1. NpPt2 in Fd-3m: GGA-PBEsol unit cell volume 433.4 Å³, number of formula units Z 8
2. IrZr2 in I4/mcm, #140: GGA-PBEsol unit cell volume 236.0 Å³, number of atoms in the cell 12
3. Te4AsP3I4 in P3m1: HSE06+D3 unit-cell volume (Z = 1) 358.7 Å³
4. NiMnCs2F6 in R3m, #160: PBE+U unit cell volume (hexagonal axes, 60 atoms) 1040 Å³
5. NaLiSe2 in P63/mmc: r²SCAN cell volume 178.3 Å³, number of atoms in the cell 8
6. Y4P3Bi in Pm-3m: SOGGA11 volume of the conventional unit cell (Z = 1) 204.3 Å³
7. SnCdSe2 in R-3m: GGA-PBEsol conventional cell volume (hexagonal axes, 12 atoms) 293.0 Å³
8. Ti3C in P-3m1, #164: r²SCAN unit cell volume 114.5 Å³, number of formula units Z 2
9. ZnTiZr4 in P4/mmm, #123: PET-OMat-S (machine-learned potential) unit-cell volume 124.9 Å³, number of atoms in the cell 6
10. rock-salt ScN in Fm-3m, #225: MACE-MPA-0 (machine-learned potential) conventional cell volume 92.12 Å³, number of formula units Z 4
11. CuMn3Cr2P6O24 in P1, #1: r2SCAN+U cell volume V 415.4 Å³, number of formula units Z 1
12. Ba2MgSeO6 in Fm-3m: PET-OMat-S (machine-learned potential) unit-cell volume (40 atoms) 526.9 Å³
13. Ni4Fe5Si3 in C2/m, #12: GGA-PBEsol volume of the unit cell (Z = 2) 253.9 Å³
14. Cd2MgSTe2 in Imm2, #44: PET-OMat-S (machine-learned potential) unit cell volume 380.3 Å³, number of formula units Z 2
15. MoSi2-type AlAu2: EAM (force field) unit cell volume (Z = 2) 104.2 Å³
16. TiHfS4 in P-4m2, #115: MACE-MPA-0 (machine-learned potential) cell volume V 115.2 Å³, number of formula units Z 1, volume per atom 19.21 Å³
17. RbScTi2O6 in R-3: PBE0 volume of the conventional unit cell (hexagonal axes) 483.3 Å³, number of formula units Z 3
18. Ga7N3As4 in R3m, #160: PET-OMAD-S (machine-learned potential) volume of the unit cell (hexagonal axes, Z = 3) 733.0 Å³
19. AuRbS2 in Pmmm, #47: r²SCAN cell volume V (Z = 1) 113.0 Å³
20. KAgCO3 in P-6: HSE06+D3 volume of the conventional unit cell (Z = 1) 90.36 Å³, volume per atom 15.06 Å³
21. FeTiP in P21/m, #11: r²SCAN unit cell volume (18 atoms) 225.5 Å³, volume per atom 12.53 Å³
22. Cs3SeS4 in P-1, #2: r2SCAN+rVV10 unit cell volume 562.1 Å³, number of atoms in the cell 16, volume per atom 35.13 Å³
23. Pd8Ge2Si in C2/m: r²SCAN unit-cell volume 327.1 Å³, number of atoms in the cell 22
24. Co2La3 in R-3, #148: BLYP conventional cell volume (hexagonal axes, 45 atoms) 1194 Å³
25. CoIrSrB2 in I-4m2, #119: HSE12s volume of the conventional unit cell (Z = 2) 151.6 Å³
26. RbSCN in Cm, #8: r2SCAN+rVV10 unit cell volume 184.2 Å³, number of formula units Z 2, volume per atom 23.03 Å³
27. ZnSiO3 in C2/m, #12: PBE+D3(BJ) unit-cell volume (Z = 4) 192.4 Å³
28. AlGaBAs3 in Pm, #6: r²SCAN cell volume (12 atoms) 234.5 Å³
29. Co7Rh in P-6m2, #187: HSE conventional cell volume (8 atoms) 95.39 Å³
30. Zr2Sb in P-62m, #189: r²SCAN unit cell volume 205.4 Å³, number of formula units Z 3
31. Ca7LaPt2 in C2/m: r²SCAN unit-cell volume (Z = 4) 1499 Å³, volume per atom 37.48 Å³
32. ZnMg3CsSbAs2 in Pmm2, #25: r²SCAN unit cell volume (Z = 1) 222.0 Å³